Computed values

We ran r2SCAN meta-GGA on Ti4Nb3WCu4 in No. 107 and found that its heat of formation is -0.09 eV per atom.
We ran r2SCAN meta-GGA on In3Ga3Sn8 in Immm and found that its absorption cross section per unit volume of a small sphere in water from 400 to 700 nm is 5.7 μm²/μm³ and its absorption cross section per unit volume of a small sphere in water from 700 to 1350 nm is 1.4 μm²/μm³.
We ran r2SCAN meta-GGA on SrLaCuGaO5 in No. 8 and found that its distance to the convex hull is 10 meV atom⁻¹, its cohesive energy (E_coh) is 5.47 eV per atom and its ρ is 5.99 g/cc.
When Zr4AlGeC2 in No. 187 is calculated with r2SCAN meta-GGA, the resistivity × MFP, worst axis is 24.7 ×10⁻¹⁶ Ω m².
When Na3AmF8 in No. 139 is calculated with HSE06 hybrid DFT, the calculated band gap is 2.21 eV.
We ran r2SCAN+rVV10 on Sc2ZrSb3 in No. 139 and found that its g(EF) is 0.35 per eV per atom.
We ran rMS-RPBEl on MgGeSe3 in No. 148 and found that its heat of formation is -0.45 eV per atom.
When SrPtC4 in P6/mmm is calculated with r2SCAN meta-GGA, the bulk elastic modulus is 101 GPa.
We ran r2SCAN shifted to the HSE06 gap on α-manganese selenide in No. 225 and found that its direct contribution to the absorption coefficient at 589 nm is 0.00 per μm and its limiting efficiency of a 0.5-micrometre-thick solar cell based on the direct absorption spectrum is 2.6 %.
When a neutral vacancy on the arsenic sublattice (VAs) in chalcopyrite cadmium germanium arsenide (at the As-rich extreme) is calculated with r2SCAN+rVV10, the defect formation energy (no ionic relaxation) is 2.53 eV.
We ran LAK on CaAg5Mg in No. 119 and found that its calculated band gap is 0.00 eV.
We ran r2SCAN meta-GGA on Ti2ON (100) in No. 123 (outermost layer half a layer of TiO, subsurface TiN) and found that its vacuum work function is 3.15 eV.